Calculated properties

In the lab, Fe (bcc, Im-3m) shows a Sommerfeld coefficient of 5 mJ/(mol K²). When ε-iron (Fe) is calculated with PBEsol+DMFT, the γ is 4.221 mJ/(mol K²).